r2SCAN predicts that Cu2TiP2 [P6_3/mmc] has a Fermi-level DOS projected onto Ti 3d orbitals (per eV per Ti atom) of 1.34, a Fermi-level DOS projected onto Cu 3d orbitals (per eV per Cu atom) of 0.083 and a Fermi-level DOS projected onto P 3p orbitals (per eV per P atom) of 0.14.